Simulation summary

PET-OMat-S (machine-learned potential) gives LaCo2Ga2B (P4/mmm) a conventional cell volume of 91.79 Å³, a number of atoms in the cell of 6 and a volume per atom of 15.30 Å³.